Simulation summary

compound  space group  experiment  functional  r2SCAN-calculated heat capacity Cp at room temperature [J/(mol K)]
ferroelectric LiNbO₃  -  heat capacity = 94.5 J/(mol K) (300 K)  r²SCAN+rVV10, quasi-harmonic to first order, at constant pressure, with the electrons' part, if any  96.0
Ti2Ge  P-62m  -  r²SCAN+rVV10, quasi-harmonic to first order, at constant pressure, with the electrons' part, if any  69.6